| Formula | Space group | Case | Functional | Remark | Result |
|---|---|---|---|---|---|
| Cd3BeTe4 | P-43m | I(Te) center, in the growth regime where the defect forms most readily | r2SCAN+rVV10 with HSE06 band edges | - | formation energy with Fermi level at valence band top (charge +1) -0.52 eV; formation energy with Fermi level at valence band top (charge -1) 3.30 eV |
| zinc blende gallium monoarsenide | - | V(As)-Be(Ga) | DFT (r2SCAN) | v_As can rearrange into a lower defect | binding energy (positive if they attract) (Be_Ga(-1) + v_As(+3) → Be_Ga–v_As(+2)) 1.06 eV; binding energy (positive if they attract) (Be_Ga(-1) + v_As(+1) → Be_Ga–v_As(0)) 0.58 eV |
| HfTiNbGe | P4mm | - | DFT-PBEsol | - | density of states within about 0.2 eV of the Fermi level 0.733 states/eV per atom; mean Fermi velocity 3.454 10⁵ m/s; shear modulus (Hill average) 52.96 GPa; Young's modulus (Hill average) 141.3 GPa; elastic constant C11 186.7 GPa; elastic constant C12 133.3 GPa |
| Ca5GeSe6 | C2/m | - | r2SCAN+rVV10 | - | rms displacement along one axis at 0 K (Ca) 0.052 Å; rms displacement along one axis at 0 K (Ge) 0.057 Å; rms displacement along one axis at 0 K (Se) 0.044 Å |